hexagonal Co5Al (space group #189), under 4 GPa pressure
functional: PBEsol+DMFT
electronic heat capacity coefficient: 58.350 mJ/(mol K²)

YSc4S5 (space group Immm)
functional: r2SCAN
convex hull distance ΔE_hull: 29 meV/atom
cohesion energy: 5.62 eV atom⁻¹
total DOS at the Fermi energy: 0.51 per eV per atom
Sommerfeld constant without mass enhancement: 12.0 mJ/(mol K²)
volumetric mass density: 3.87 g/cm³